DFT results

Formula; Space group; Method; In 5s PDOS per atom integrated over occupied states; Band center ε_5s − EF of occupied In states [eV]; In 5p PDOS per atom integrated over occupied states; Band center ε_5p − EF of occupied In states [eV]; Sn 5s PDOS per atom integrated over occupied states; Band center ε_5s − EF of occupied Sn states [eV]
Y3IrPt2In2Sn; Amm2; r²SCAN; 1.1; -5.96; 2.2; -2.71; 1.3; -7.93